Computed values

Within r2SCAN + spin-orbit coupling, triclinic C12H2AgBr2N4 [P-1] (remark: The undoped crystal's own electrons and holes change the coefficient by 10 μV/K or more up to 10¹⁸ per cm³ at 300 K, up to 10²⁰ at 600 K and up to 10²⁰ at 900 K, and the second set's often at heavier doping and lower temperature too. Those values hang on the gap, and on giving electrons and holes the same relaxation time. r2SCAN usually makes a gap too narrow. HSE06 gives these bands a gap of 0.55 eV) is found to have a undoped Seebeck coefficient with scattering by density of states (300 K) of -89 μV/K, a undoped Seebeck coefficient with scattering by density of states (600 K) of 34 μV/K and a undoped Seebeck coefficient with scattering by density of states (900 K) of 70 μV/K.
Within HSE06 + spin-orbit coupling, monoclinic ordered Cd0.5Zn0.5Se [Cm] is found to have a undoped Seebeck coefficient with scattering by density of states (900 K) of -982 μV/K.
Sc2S3 [Fddd] was studied in HSE06 + spin-orbit coupling, where its undoped Seebeck coefficient with scattering by density of states (900 K) equals -377 μV/K.
hexagonal Pt2Si (platinum silicide) [P-62m] was studied in HSE06 + spin-orbit coupling, where its undoped Seebeck coefficient with scattering by density of states (300 K) equals 2 μV/K, its undoped Seebeck coefficient with scattering by density of states (600 K) equals 1 μV/K and its undoped Seebeck coefficient with scattering by density of states (900 K) equals -4 μV/K.
monoclinic SbTeSe [C2/m] was studied in HSE06 + spin-orbit coupling, where its undoped Seebeck coefficient with scattering by density of states (300 K) equals -191 μV/K, its undoped Seebeck coefficient with scattering by density of states (600 K) equals -169 μV/K and its undoped Seebeck coefficient with scattering by density of states (900 K) equals -138 μV/K.
Al2Te5 [I4/m] was studied in r2SCAN + spin-orbit coupling (remark: The undoped crystal's own electrons and holes change the coefficient by 10 μV/K or more up to 10¹⁸ per cm³ at 900 K, and the second set's often at heavier doping and lower temperature too. Those values hang on the gap, and on giving electrons and holes the same relaxation time. r2SCAN usually makes a gap too narrow. HSE06 gives these bands a gap of 1.58 eV), where its undoped Seebeck coefficient with scattering by density of states (900 K) equals -549 μV/K.
Within HSE06 + spin-orbit coupling, ZrNiGe [Pnma] is found to have a undoped Seebeck coefficient with scattering by density of states (300 K) of -10 μV/K, a undoped Seebeck coefficient with scattering by density of states (600 K) of -9 μV/K and a undoped Seebeck coefficient with scattering by density of states (900 K) of -10 μV/K.
Within r2SCAN + spin-orbit coupling, tetragonal KMgSb (potassium magnesium antimonide) [P4/nmm] is found to have a undoped Seebeck coefficient with scattering by density of states (900 K) of -751 μV/K.
Within r2SCAN + spin-orbit coupling, BaZnZr2N4 [Cmcm] (remark: The undoped crystal's own electrons and holes change the coefficient by 10 μV/K or more up to 10¹⁹ per cm³ at 900 K, and the second set's often at heavier doping and lower temperature too. Those values hang on the gap, and on giving electrons and holes the same relaxation time. r2SCAN usually makes a gap too narrow. HSE06 gives these bands a gap of 1.49 eV) is found to have a undoped Seebeck coefficient with scattering by density of states (600 K) of -756 μV/K and a undoped Seebeck coefficient with scattering by density of states (900 K) of -520 μV/K.
monoclinic PaOBr3 [C2/m] was studied in r2SCAN + spin-orbit coupling, where its undoped Seebeck coefficient with scattering by density of states (900 K) equals 889 μV/K.
hexagonal WSeS [P-6m2] was studied in HSE06 + spin-orbit coupling, where its undoped Seebeck coefficient with scattering by density of states (600 K) equals -118 μV/K and its undoped Seebeck coefficient with scattering by density of states (900 K) equals -138 μV/K.
Within r2SCAN + spin-orbit coupling, orthorhombic ThSe2 (thorium selenide) [Pnma] (remark: The undoped crystal's own electrons and holes change the coefficient by 10 μV/K or more up to 10¹⁸ per cm³ at 900 K, and the second set's often at heavier doping and lower temperature too. Those values hang on the gap, and on giving electrons and holes the same relaxation time. r2SCAN usually makes a gap too narrow. HSE06 gives these bands a gap of 1.03 eV) is found to have a undoped Seebeck coefficient with scattering by density of states (600 K) of 82 μV/K and a undoped Seebeck coefficient with scattering by density of states (900 K) of -64 μV/K.